First-principles data

We ran PET-OMat-S (machine-learned potential) on orthorhombic ordered Sn₀.₅Si₀.₅O₂ (#65) and found that its cell volume V is 122.6 Å³ and its number of atoms in the cell is 12.

When monoclinic Cd₃₁GeS₈Se₂₄ (#8) is calculated with HSEsol, the unit-cell volume is 3473 Å³ and the number of atoms in the cell is 128.